First-principles data

orthorhombic MoFeAs (No. 62) by DFT (r2SCAN) -> convex hull distance ΔE_hull 197 meV per atom, cohesive energy of the solid 4.40 eV per atom, electronic DOS g(EF) 0.51 per eV per atom, γ_bare 3.63 mJ/(mol K²), crystallographic density Dx 9.24 g/cm^3
orthorhombic YAg₂Sn (No. 59) by DFT (r2SCAN) -> convex hull distance ΔE_hull 104 meV per atom, cohesive energy of the solid 3.68 eV per atom, electronic DOS g(EF) 0.39 per eV per atom, γ_bare 3.64 mJ/(mol K²), crystallographic density Dx 7.94 g/cm^3, SOC-corrected formation energy -0.396 eV per atom
rhombohedral Sc₂Mg₂Pt₃ (No. 166) by DFT (r2SCAN) -> convex hull distance ΔE_hull 2 meV per atom, cohesive energy of the solid 5.14 eV per atom, electronic DOS g(EF) 0.53 per eV per atom, γ_bare 8.68 mJ/(mol K²), crystallographic density Dx 9.28 g/cm^3, SOC-corrected formation energy -1.049 eV per atom
trigonal Rb₃AgPb₂F₉ (No. 164) by DFT (r2SCAN) -> convex hull distance ΔE_hull 55 meV per atom, cohesive energy of the solid 3.68 eV per atom, electronic DOS g(EF) 0.16 per eV per atom, γ_bare 5.7 mJ/(mol K²), crystallographic density Dx 5.27 g/cm^3, SOC-corrected formation energy -2.394 eV per atom
tetragonal BaIn₆ (No. 125) by DFT (r2SCAN) -> convex hull distance ΔE_hull 36 meV per atom, cohesive energy of the solid 2.68 eV per atom, electronic DOS g(EF) 0.27 per eV per atom, γ_bare 4.41 mJ/(mol K²), crystallographic density Dx 6.56 g/cm^3
Ba3Au4In4 (I-43m) by DFT (r2SCAN) -> convex hull distance ΔE_hull 82 meV per atom, cohesive energy of the solid 3.29 eV per atom, electronic DOS g(EF) 0.94 per eV per atom, γ_bare 24.4 mJ/(mol K²), crystallographic density Dx 8.47 g/cm^3, SOC-corrected formation energy -0.636 eV per atom
CsNb3SBr7 (P21/c) by r2SCAN+rVV10 -> convex hull distance ΔE_hull 0.0 meV per atom, cohesive energy of the solid 4.23 eV per atom, electronic DOS g(EF) 0.19 per eV per atom, γ_bare 5.3 mJ/(mol K²), crystallographic density Dx 5.11 g/cm^3
Ba3Au3Zn8 (C2/m) by DFT (r2SCAN) -> convex hull distance ΔE_hull 83 meV per atom, cohesive energy of the solid 2.37 eV per atom, electronic DOS g(EF) 0.36 per eV per atom, γ_bare 11.8 mJ/(mol K²), crystallographic density Dx 7.91 g/cm^3, SOC-corrected formation energy -0.370 eV per atom
monoclinic Y₂Ni₂Cu (No. 15) by DFT (r2SCAN) -> convex hull distance ΔE_hull 17 meV per atom, cohesive energy of the solid 4.61 eV per atom, electronic DOS g(EF) 0.69 per eV per atom, γ_bare 8.15 mJ/(mol K²), crystallographic density Dx 6.70 g/cm^3
orthorhombic Ba₂CuZrSe₅ (No. 36) by r2SCAN+rVV10 -> convex hull distance ΔE_hull 54 meV per atom, cohesive energy of the solid 4.74 eV per atom, electronic DOS g(EF) 0.42 per eV per atom, γ_bare 9.00 mJ/(mol K²), crystallographic density Dx 5.62 g/cm^3
trigonal Ce₂PBr₂ (No. 164) by r2SCAN+rVV10 -> convex hull distance ΔE_hull 0.0 meV per atom, cohesive energy of the solid 5.00 eV per atom, electronic DOS g(EF) 0.42 per eV per atom, γ_bare 5.00 mJ/(mol K²), crystallographic density Dx 5.15 g/cm^3
Ba3Sr7In4 (C2/m) by DFT (r2SCAN) -> convex hull distance ΔE_hull 56 meV per atom, cohesive energy of the solid 2.36 eV per atom, electronic DOS g(EF) 0.67 per eV per atom, γ_bare 22.0 mJ/(mol K²), crystallographic density Dx 3.98 g/cm^3
orthorhombic Eu₂NiRhIn₄ (No. 38) by DFT (r2SCAN) -> convex hull distance ΔE_hull 13 meV per atom, cohesive energy of the solid 3.57 eV per atom, electronic DOS g(EF) 0.72 per eV per atom, γ_bare 13.52 mJ/(mol K²), crystallographic density Dx 8.54 g/cm^3
Sr3Au3Sn (C2/m) by DFT (r2SCAN) -> convex hull distance ΔE_hull 59 meV per atom, cohesive energy of the solid 3.46 eV per atom, electronic DOS g(EF) 0.49 per eV per atom, γ_bare 7.98 mJ/(mol K²), crystallographic density Dx 8.05 g/cm^3, SOC-corrected formation energy -0.763 eV per atom
orthorhombic NiIr₂ (No. 62) by DFT (r2SCAN) -> convex hull distance ΔE_hull 71 meV per atom, cohesive energy of the solid 6.24 eV per atom, electronic DOS g(EF) 1.13 per eV per atom, γ_bare 8.01 mJ/(mol K²), crystallographic density Dx 18.63 g/cm^3, SOC-corrected formation energy 0.040 eV per atom
tetragonal Pt₆CuGa (No. 123) by DFT (r2SCAN) -> convex hull distance ΔE_hull 40 meV per atom, cohesive energy of the solid 5.37 eV per atom, electronic DOS g(EF) 0.98 per eV per atom, γ_bare 18.48 mJ/(mol K²), crystallographic density Dx 18.43 g/cm^3, SOC-corrected formation energy -0.248 eV per atom
orthorhombic La₂Pt₃Ge (No. 69) by DFT (r2SCAN) -> convex hull distance ΔE_hull 33 meV per atom, cohesive energy of the solid 5.95 eV per atom, electronic DOS g(EF) 0.36 per eV per atom, γ_bare 5.04 mJ/(mol K²), crystallographic density Dx 11.32 g/cm^3, SOC-corrected formation energy -1.127 eV per atom
orthorhombic Y₃As₂P (No. 70) by DFT (r2SCAN) -> convex hull distance ΔE_hull 3 meV per atom, cohesive energy of the solid 5.41 eV per atom, electronic DOS g(EF) 0.07 per eV per atom, γ_bare 1.02 mJ/(mol K²), crystallographic density Dx 5.14 g/cm^3
Ti2TaRu3 (P4/mmm) by DFT (r2SCAN) -> convex hull distance ΔE_hull 16 meV per atom, cohesive energy of the solid 6.73 eV per atom, electronic DOS g(EF) 0.42 per eV per atom, γ_bare 5.94 mJ/(mol K²), crystallographic density Dx 10.82 g/cm^3, SOC-corrected formation energy -0.694 eV per atom
RhPd3Pt2 (P4/mmm) by DFT (r2SCAN) -> convex hull distance ΔE_hull 39 meV per atom, cohesive energy of the solid 4.84 eV per atom, electronic DOS g(EF) 1.40 per eV per atom, γ_bare 19.86 mJ/(mol K²), crystallographic density Dx 15.07 g/cm^3, SOC-corrected formation energy 0.005 eV per atom
Pt8Al (I4/mmm) by DFT (r2SCAN) -> convex hull distance ΔE_hull 0.0 meV per atom, cohesive energy of the solid 5.79 eV per atom, electronic DOS g(EF) 0.96 per eV per atom, γ_bare 20.34 mJ/(mol K²), crystallographic density Dx 19.49 g/cm^3, SOC-corrected formation energy -0.327 eV per atom
monoclinic Y₅Os₄Si₁₄ (No. 14) by DFT (r2SCAN) -> convex hull distance ΔE_hull 0.0 meV per atom, cohesive energy of the solid 5.82 eV per atom, electronic DOS g(EF) 0.32 per eV per atom, γ_bare 17.5 mJ/(mol K²), crystallographic density Dx 6.57 g/cm^3, SOC-corrected formation energy -0.667 eV per atom
cubic HfZrAl₄ (No. 216) by DFT (r2SCAN) -> convex hull distance ΔE_hull 5 meV per atom, cohesive energy of the solid 4.96 eV per atom, electronic DOS g(EF) 0.20 per eV per atom, γ_bare 2.82 mJ/(mol K²), crystallographic density Dx 6.03 g/cm^3, SOC-corrected formation energy -0.555 eV per atom
Zr2BeAs (P21/m) by DFT (r2SCAN) -> convex hull distance ΔE_hull 0.0 meV per atom, cohesive energy of the solid 5.40 eV per atom, electronic DOS g(EF) 0.46 per eV per atom, γ_bare 4.36 mJ/(mol K²), crystallographic density Dx 6.50 g/cm^3